DFT results

1. lanthanum platinum arsenide LaPt2As2 in I4/mmm: AM05 conventional cell volume 199.1 Å³, number of formula units Z 2
2. CoMnF6 in C2: r2SCAN+U unit cell volume 390.1 Å³, number of formula units Z 4, volume per atom 12.19 Å³
3. MoCdSrBaO6 in F-43m: r²SCAN unit cell volume (Z = 4) 568.0 Å³
4. manganese chromium vanadium sulfide MnCr4VS8 in P2/m: r²SCAN conventional cell volume (14 atoms) 240.0 Å³, volume per atom 17.14 Å³
5. Mg2Ni4C in I41/amd: r²SCAN unit cell volume 324.5 Å³, number of atoms in the cell 28
6. intermetallic CaNiCu4 in P-6m2: BLYP cell volume V (Z = 1) 94.41 Å³, volume per atom 15.73 Å³
7. intermetallic Zr3Bi in Pm-3m: PBE unit cell volume (Z = 1) 92.44 Å³
8. cubic perovskite NbBaO3: r²SCAN cell volume V 68.95 Å³, number of atoms in the cell 5
9. magnesium cadmium sulfide MgCd3S4 in Pm-3m: r2SCAN+rVV10 conventional cell volume 156.1 Å³, number of formula units Z 1
10. indium oxybromide in Pmmn: rev-vdW-DF2 unit cell volume (Z = 2) 132.3 Å³
11. HfTaAl2 in P4/mmm: r²SCAN unit-cell volume (Z = 1) 70.01 Å³
12. lithium bismuth vanadium oxide LiBi5V4O18 in Cm: PBE+U unit-cell volume 731.4 Å³, number of formula units Z 2